First-principles data

Formula; Space group; Method; Result
monoclinic Pd5Cu2Ag5; C2/m, #12; r2SCAN; "electrons per atom (filled shells, Pd 4d) 9.5; band centre from the Fermi level (filled shells, Pd 4d) -2.17 eV; electrons per atom (filled shells, Cu 3d) 9.8; band centre from the Fermi level (filled shells, Cu 3d) -2.06 eV; electrons per atom (filled shells, Ag 4d) 9.8; band centre from the Fermi level (filled shells, Ag 4d) -4.49 eV"
monoclinic AuRuF6; C2/m, #12; r2SCAN+rVV10; "electrons per atom (filled shells, Au 5d) 9.7; band centre from the valence band top (filled shells, Au 5d) -1.05 eV; electrons per atom (filled shells, Ru 4d) 5.3; band centre from the valence band top (filled shells, Ru 4d) -5.25 eV; electrons per atom (filled shells, F 2p) 5.5; band centre from the valence band top (filled shells, F 2p) -4.71 eV"
TlAuCl2F2; C2/c; r2SCAN+rVV10; "electrons per atom (filled shells, Cl 3p) 5.3; band centre from the valence band top (filled shells, Cl 3p) -2.03 eV; electrons per atom (filled shells, F 2p) 5.5; band centre from the valence band top (filled shells, F 2p) -3.69 eV"
C12H30IN6NaO6; R-3; r2SCAN+rVV10; "electrons per atom (filled shells, C 2p) 2.6; band centre from the valence band top (filled shells, C 2p) -5.30 eV; electrons per atom (filled shells, O 2p) 4.8; band centre from the valence band top (filled shells, O 2p) -3.59 eV; electrons per atom (filled shells, N 2p) 4.0; band centre from the valence band top (filled shells, N 2p) -4.63 eV"
orthorhombic Sc2FeIrGa4; Amm2, #38; r2SCAN; "electrons per atom (filled shells, Ga 4s) 1.1; band centre from the Fermi level (filled shells, Ga 4s) -6.99 eV; electrons per atom (filled shells, Ga 4p) 2.4; band centre from the Fermi level (filled shells, Ga 4p) -3.31 eV"
monoclinic Ca2CoVO6; P2_1/m, #11; r2SCAN+U; "electrons per atom (filled shells, Co 3d) 6.8; band centre from the valence band top (filled shells, Co 3d) -4.79 eV; electrons per atom (filled shells, V 3d) 2.8; band centre from the valence band top (filled shells, V 3d) -3.94 eV; electrons per atom (filled shells, O 2p) 5.1; band centre from the valence band top (filled shells, O 2p) -2.53 eV"
tetragonal MoCrGa; I4mm, #107; r2SCAN; "electrons per atom (filled shells, Mo 4d) 5.3; band centre from the Fermi level (filled shells, Mo 4d) -2.54 eV; electrons per atom (filled shells, Cr 3d) 5.1; band centre from the Fermi level (filled shells, Cr 3d) -2.27 eV; electrons per atom (filled shells, Ga 4s) 1.0; band centre from the Fermi level (filled shells, Ga 4s) -7.51 eV"
triclinic C32H30Mn2N2O10; P-1, #2; r2SCAN+rVV10; "electrons per atom (filled shells, C 2p) 2.6; band centre from the valence band top (filled shells, C 2p) -6.11 eV; electrons per atom (filled shells, O 2p) 4.8; band centre from the valence band top (filled shells, O 2p) -5.01 eV"
monoclinic cadmium tetrabromoaluminate; C2/m, #12; r2SCAN+rVV10; "electrons per atom (filled shells, Cd 4d) 10; band centre from the valence band top (filled shells, Cd 4d) -7.37 eV; electrons per atom (filled shells, Al 3p) 1.6; electrons per atom (filled shells, Br 4p) 5.4; band centre from the valence band top (filled shells, Br 4p) -1.55 eV"
LaPdAl; Pnma; r2SCAN; "electrons per atom (filled shells, La 5d) 2.2; band centre from the Fermi level (filled shells, La 5d) -2.43 eV; electrons per atom (filled shells, La 4f) 0.2; band centre from the Fermi level (filled shells, La 4f) -2.08 eV; electrons per atom (filled shells, Pd 4d) 9.2; band centre from the Fermi level (filled shells, Pd 4d) -3.75 eV"
orthorhombic C5H8N2O2; Pnma, #62; r2SCAN+rVV10; "electrons per atom (filled shells, N 2p) 3.4; band centre from the valence band top (filled shells, N 2p) -5.20 eV"
Y6CTe3Se2; C2/m; r2SCAN+rVV10; "electrons per atom (filled shells, Y 4d) 2.1; electrons per atom (filled shells, C 2p) 3.3; band centre from the Fermi level (filled shells, C 2p) -2.64 eV; electrons per atom (filled shells, Te 5s) 1.6; band centre from the Fermi level (filled shells, Te 5s) -12.40 eV; electrons per atom (filled shells, Te 5p) 4.6"
monoclinic Ag6Au3Sn; P2_1/m, #11; r2SCAN; "electrons per atom (filled shells, Ag 4d) 9.9; band centre from the Fermi level (filled shells, Ag 4d) -4.84 eV; electrons per atom (filled shells, Au 5d) 9.8; band centre from the Fermi level (filled shells, Au 5d) -4.28 eV; electrons per atom (filled shells, Sn 5s) 1.7; band centre from the Fermi level (filled shells, Sn 5s) -7.30 eV"
hexagonal Ir6Ga3Sn2B2; P-62m, #189; r2SCAN; "electrons per atom (filled shells, Sn 5s) 1.3; band centre from the Fermi level (filled shells, Sn 5s) -7.78 eV; electrons per atom (filled shells, Sn 5p) 2.4; band centre from the Fermi level (filled shells, Sn 5p) -3.71 eV; electrons per atom (filled shells, B 2p) 2.5; band centre from the Fermi level (filled shells, B 2p) -5.26 eV"
monoclinic Pr2Cu2Cd; C2/m, #12; r2SCAN; "electrons per atom (filled shells, Pr 5d) 2.5; band centre from the Fermi level (filled shells, Pr 5d) -1.90 eV; electrons per atom (filled shells, Cu 3d) 9.7; band centre from the Fermi level (filled shells, Cu 3d) -3.32 eV; electrons per atom (filled shells, Cd 4d) 9.9; band centre from the Fermi level (filled shells, Cd 4d) -8.89 eV"
Sr2PdZn4Ge3; P-4m2; r2SCAN; "electrons per atom (filled shells, Pd 4d) 9.6; band centre from the Fermi level (filled shells, Pd 4d) -2.97 eV; electrons per atom (filled shells, Zn 3d) 10; band centre from the Fermi level (filled shells, Zn 3d) -7.68 eV; electrons per atom (filled shells, Ge 4s) 1.7; band centre from the Fermi level (filled shells, Ge 4s) -8.72 eV"
C6H4ClNO3; P21/c; r2SCAN+rVV10; "electrons per atom (filled shells, N 2p) 3.6; band centre from the valence band top (filled shells, N 2p) -6.61 eV; electrons per atom (filled shells, Cl 3p) 5.0; band centre from the valence band top (filled shells, Cl 3p) -3.28 eV"
orthorhombic La2Rh4Ga3; Cmce, #64; r2SCAN; "electrons per atom (filled shells, Ga 4s) 1.1; band centre from the Fermi level (filled shells, Ga 4s) -6.88 eV; electrons per atom (filled shells, Ga 4p) 2.0; band centre from the Fermi level (filled shells, Ga 4p) -3.02 eV"
tetragonal MgTi2CrIr2Al2; P-4m2, #115; r2SCAN; "electrons per atom (filled shells, Al 3p) 2.7; band centre from the Fermi level (filled shells, Al 3p) -3.79 eV"
CsRbBi2O4; C2; r2SCAN; "electrons per atom (filled shells, Cs 5p) 5.9; band centre from the valence band top (filled shells, Cs 5p) -7.28 eV; electrons per atom (filled shells, Rb 4p) 6.0; band centre from the valence band top (filled shells, Rb 4p) -10.18 eV; electrons per atom (filled shells, Bi 6s) 1.6; band centre from the valence band top (filled shells, Bi 6s) -8.51 eV"
tetragonal ScMgTi; P4/nmm, #129; r2SCAN; "electrons per atom (filled shells, Sc 3d) 2.0; band centre from the Fermi level (filled shells, Sc 3d) -1.04 eV; electrons per atom (filled shells, Ti 3d) 2.9; band centre from the Fermi level (filled shells, Ti 3d) -1.12 eV"
SrSn2; Fd-3m; r2SCAN; "electrons per atom (filled shells, Sn 5s) 1.6; band centre from the Fermi level (filled shells, Sn 5s) -6.94 eV; electrons per atom (filled shells, Sn 5p) 2.9; band centre from the Fermi level (filled shells, Sn 5p) -2.90 eV"
triclinic Au4Ge2Bi3; P-1, #2; r2SCAN; "electrons per atom (filled shells, Au 5d) 9.6; band centre from the Fermi level (filled shells, Au 5d) -4.86 eV; electrons per atom (filled shells, Ge 4s) 1.7; band centre from the Fermi level (filled shells, Ge 4s) -8.17 eV; electrons per atom (filled shells, Ge 4p) 2.7; band centre from the Fermi level (filled shells, Ge 4p) -3.81 eV"
La4N2S3; C2/m; r2SCAN+rVV10; "electrons per atom (filled shells, La 5d) 1.7; band centre from the valence band top (filled shells, La 5d) -2.39 eV; electrons per atom (filled shells, La 4f) 0.2; band centre from the valence band top (filled shells, La 4f) -1.05 eV; electrons per atom (filled shells, N 2p) 3.8; band centre from the valence band top (filled shells, N 2p) -0.86 eV"